DFT results

## monoclinic CsTlAs (space group C2/m)
r2SCAN+rVV10 results
centre of gravity of the occupied As 4s states with respect to the top of the valence band: -10.36 eV
As 4p electron count per atom (filled states): 3.7
centre of gravity of the occupied As 4p states with respect to the top of the valence band: -2.42 eV

## rhombohedral LaCuPBr (space group R-3m)
r2SCAN+rVV10 results
centre of gravity of the occupied P 3p states with respect to the top of the valence band: -2.79 eV
Br 4p electron count per atom (filled states): 5.3
centre of gravity of the occupied Br 4p states with respect to the top of the valence band: -3.89 eV